At the TASK level, a neutral Rh-on-Al antisite in Nb2RhAl3 (P63/mmc) (36-atom cell) shows a density of states within about 0.4 eV of the Fermi level of 0.583 states/eV per atom.

At the r2SCAN+SOC level, an yttrium-for-barium substitution in BaCa₂Mg (C2/m) (substitution level 1/8) shows a density of states within about 0.4 eV of the Fermi level of 1.043 states/eV per atom.

According to r2SCAN+rVV10, a neutral nickel vacancy defect in HfNi₂B₂ (I4/mmm) (25-atom simulation cell) has a density of states within about 0.4 eV of the Fermi level of 0.509 states/eV per atom.

At the HISS level, V substituting for Nb (next to 7 Mo and 1 Nb) in Nb9Mo7 (Pm-3m) (1 in 18) shows a density of states within about 0.4 eV of the Fermi level of 0.662 states/eV per atom.

At the PBEsol level, SrCuZnAs₂ (F222) (I4̄m2-ordered) shows a density of states within about 0.4 eV of the Fermi level of 0.343 states/eV per atom.

According to r2SCAN+D3(BJ), a neutral Au-on-Ag antisite in Au3Ag2In (Pmmn) (24-atom cell) has a density of states within about 0.4 eV of the Fermi level of 0.258 states/eV per atom.

According to r2SCAN+rVV10, ordered Sn₀.₄Ge₀.₆ (Imm2) has a density of states within about 0.4 eV of the Fermi level of 0.078 states/eV per atom.

At the WC level, Ta2W3 (R-3m) shows a density of states within about 0.4 eV of the Fermi level of 0.478 states/eV per atom.

According to LDA, Ti₃NbC₂N₂ (Cmmm) has a density of states within about 0.4 eV of the Fermi level of 0.363 states/eV per atom.

At the HSE06 level, TlInSn₂Bi₂ (Cm) (remark: doubtful) shows a density of states within about 0.4 eV of the Fermi level of 0.421 states/eV per atom.

According to HSE06, Se substituting for As in InAl3N3As (Pm) (1 in 4) has a density of states within about 0.4 eV of the Fermi level of 0.090 states/eV per atom.

According to r2SCAN, W3TaSi8 (Cmmm) has a density of states within about 0.4 eV of the Fermi level of 0.189 states/eV per atom.